layered perovskite strontium pyroniobate [#36] by PBE+D3 → cell volume 609.8 Å³, number of atoms in the cell 44
MgCdZnHgS<sub>4</sub> [#82] by DFT (PBEsol) → cell volume 365.4 Å³, number of formula units Z 2
Li<sub>4</sub>Ni<sub>2</sub>Fe<sub>5</sub>O<sub>12</sub> [#4] by r²SCANh → cell volume 421.8 Å³, number of atoms in the cell 46
YAgSe<sub>2</sub> [#113] by HSE06 hybrid DFT → cell volume (8 atoms) 196.5 Å³
PdCd<sub>3</sub> [#221] by PET-OMat-S (machine-learned potential) → cell volume (4 atoms) 77.32 Å³
RuGa<sub>2</sub> [#70] by r2SCAN meta-GGA → cell volume 335.9 Å³, number of atoms in the cell 24
Na<sub>4</sub>MgSi<sub>2</sub>Se<sub>6</sub> [#5] by r2SCAN meta-GGA → cell volume (Z = 2) 612.6 Å³, volume per atom 23.56 Å³
layered LiCoO2 [R-3m] by r2SCAN meta-GGA → cell volume (hexagonal axes) 95.28 Å³, number of atoms in the cell 12
Au<sub>5</sub>Zn<sub>4</sub>Ga [#123] by r2SCAN meta-GGA → cell volume (Z = 1) 159.1 Å³
Nb<sub>6</sub>PdRh [#200] by DFT-LDA → cell volume 130.8 Å³, number of formula units Z 1, volume per atom 16.35 Å³
SrCu<sub>2</sub>GeSi [#107] by r2SCAN meta-GGA → cell volume (Z = 2) 178.1 Å³
L12 Pt<sub>3</sub>Ag by r2SCAN meta-GGA → cell volume (4 atoms) 62.50 Å³
SmRuSi [#129] by r2SCAN meta-GGA → cell volume 120.2 Å³, number of formula units Z 2
Cs<sub>4</sub>ZnAs<sub>2</sub> [#166] by DFT-LDA → cell volume (hexagonal axes, 21 atoms) 864.0 Å³, volume per atom 41.15 Å³
Na2PdCl6 [R-3] by r²SCAN+rVV10 → cell volume (hexagonal axes) 616.1 Å³, number of atoms in the cell 27, volume per atom 22.82 Å³
CsDyZnTe<sub>3</sub> [#63] by HSE06 hybrid DFT → cell volume (24 atoms) 891.4 Å³
TiBe<sub>2</sub>P<sub>2</sub> [#194] by r2SCAN meta-GGA → cell volume 129.9 Å³, number of atoms in the cell 10
chalcopyrite silver gallium ditelluride by r²SCANh → cell volume 489.1 Å³, number of atoms in the cell 16
CsMnBrCl<sub>3</sub> [#63] by r²SCAN+U+rVV10 → cell volume 727.4 Å³, number of formula units Z 4
SrCu<sub>9</sub>Si<sub>2</sub> [#141] by r2SCAN meta-GGA → cell volume 656.2 Å³, number of atoms in the cell 48, volume per atom 13.67 Å³
CrWB<sub>2</sub> [#38] by DFT-LDA → cell volume (8 atoms) 72.83 Å³, volume per atom 9.103 Å³
Sc2Zr3TiNb2C8 [C2/m] by r²SCAN+rVV10 → cell volume 382.8 Å³, number of formula units Z 2
Ti<sub>3</sub>VSi<sub>2</sub>Ge<sub>2</sub> [#47] by r2SCAN meta-GGA → cell volume 118.7 Å³, number of atoms in the cell 8, volume per atom 14.84 Å³
TiMnPd<sub>6</sub> [#123] by DFT-LDA → cell volume 111.7 Å³, number of formula units Z 1